Calculated properties

GGA-PBEsol gives orthorhombic CrB a unit cell volume of 65.08 Å³ and a number of formula units Z of 4.
r²SCAN predicts that TiNb₅Mo₄Co₂ [I4mm, #107] has a unit cell volume (Z = 2) of 377.4 Å³ and a volume per atom of 15.73 Å³.